First-principles data

| Formula | Symmetry | Case | Method | Remark | Result |
|---|---|---|---|---|---|
| orthorhombic ZnSiN2 | Pna21 | Cr on Zn's site | r2SCAN with HSE06 band edges | further charges may be stable | PL band width W(300 K) for hole capture by the 0 state 0.54 eV |
| triclinic PtSi3P2 | P1 | missing Si atom, at (0.2, 0.74, 0.84), Wyckoff 1a | r2SCAN with HSE06 band edges | further charges may be stable | spectral width of the emission at T = 300 K (e⁻ capture, initial q = 0) 0.22 eV |
| 6H-rubidium magnesium trifluoride | - | missing F atom, 6h position, fractional coordinates 0.52, 0.04, 0.25 | r2SCAN with HSE06 band edges | further charges may be stable | PL band width W(300 K) for hole capture by the 0 state 0.78 eV |
| orthorhombic Sr2ZrO4 | Pbam | F-on-O substitution, 4g (0.21, 0.05, 0) | r2SCAN with HSE06 band edges | further charges may be stable | PL band width W(300 K) for hole capture by the 0 state 0.68 eV |
| double perovskite strontium zinc tungstate | P21/c | Zn antisite on the W site | r2SCAN with HSE06 band edges | further charges may be stable; The perfect crystal gains by a distortion that a defect or a carrier set off in another calculation, so it is probably unstable at 0 K, and these numbers are for the undistorted form | PL band width W(300 K) for hole capture by the -3 state 0.45 eV |
| alpha-GeTe | R3m | interstitial Ge | r2SCAN+rVV10 with HSE06 band edges | - | spectral width of the emission at T = 300 K (e⁻ capture, initial q = +2) 0.22 eV |
| scheelite-type yttrium vanadate | - | Mn-on-Y substitution | r2SCAN with HSE06 band edges | - | spectral width of the emission at T = 300 K (e⁻ capture, initial q = 0) 0.66 eV |
| orthorhombic CsYCdSe3 | Cmcm | Zr-on-Y substitution | r2SCAN+rVV10 with HSE06 band edges | - | PL band width W(300 K) for hole capture by the 0 state 0.35 eV |
| chalcopyrite silver aluminum disulfide | I-42d | Cr-on-Al substitution | r2SCAN with HSE06 band edges | - | PL band width W(300 K) for hole capture by the -1 state 0.33 eV |
| BaCaZnP2 | Cmc21 | C on P's site, site 4a at 0 0.16 0.55 | r2SCAN+rVV10 with HSE06 band edges | - | spectral width of the emission at T = 300 K (e⁻ capture, initial q = 0) 0.30 eV |
| La3ONS2 | C2/m | N on S's site, site 4i at 0.21 0 0.16 | r2SCAN with HSE06 band edges | further charges may be stable | spectral width of the emission at T = 300 K (e⁻ capture, initial q = 0) 0.47 eV |
| cubic YInF6 | Fm-3m | Mg-on-Y substitution | r2SCAN with HSE06 band edges | further charges may be stable | spectral width of the emission at T = 300 K (e⁻ capture, initial q = 0) 0.83 eV |
| beta-gallia | C2/m | Bi-on-Ga substitution, 4i position, fractional coordinates 0.34, 0, 0.19 | HSE06 | further charges may be stable | spectral width of the emission at T = 300 K (e⁻ capture, initial q = +1) 0.67 eV |
| β-boric oxide | Cmc21 | missing O atom, at (0, 0.25, 0.93), Wyckoff 4a | r2SCAN with HSE06 band edges | further charges may be stable | PL band width W(300 K) for hole capture by the -1 state 1.16 eV |
| tetragonal MgZnSe2 | P-4m2 | Fe-on-Mg substitution | r2SCAN+rVV10 with HSE06 band edges | - | spectral width of the emission at T = 300 K (e⁻ capture, initial q = +1) 0.29 eV |
| pyrochlore LHO | - | native Hf interstitial | r2SCAN with HSE06 band edges | further charges may be stable | PL band width W(300 K) for hole capture by the +3 state 0.58 eV |
| Cd2SnGeP4 | I-4 | Sn vacancy | r2SCAN with HSE06 band edges | further charges may be stable | spectral width of the emission at T = 300 K (e⁻ capture, initial q = +2) 0.38 eV |
| rhombohedral ZnGaAsS | R3m | Co-on-Zn substitution | r2SCAN with HSE06 band edges | further charges may be stable | PL band width W(300 K) for hole capture by the -1 state 0.24 eV |
| scheelite-type SrZnF4 | - | O-on-F substitution | r2SCAN with HSE06 band edges | - | spectral width of the emission at T = 300 K (e⁻ capture, initial q = 0) 0.85 eV |
| β-dibarium titanate | - | native Ba interstitial | HSE06 | further charges may be stable | PL band width W(300 K) for hole capture by the +1 state 0.68 eV |
| orthorhombic BaAl4O7 | Pmn21 | Tm-on-Ba substitution | r2SCAN with HSE06 band edges | further charges may be stable | PL band width W(300 K) for hole capture by the 0 state 0.63 eV |
| rhombohedral Al4B6O15 | R3 | missing O atom, site 9b, x/a = 0.07, y/b = 0.68, z/c = 0.26 | r2SCAN with HSE06 band edges | further charges may be stable | spectral width of the emission at T = 300 K (e⁻ capture, initial q = +1) 1.06 eV |
| cubic Zn3BeTe4 | P-43m | Te antisite on the Zn site | r2SCAN+rVV10 with HSE06 band edges | - | PL band width W(300 K) for hole capture by the -1 state 0.48 eV |
| rock-salt aluminium nitride | - | native Al interstitial | r2SCAN with HSE06 band edges | further charges may be stable | PL band width W(300 K) for hole capture by the +2 state 0.81 eV |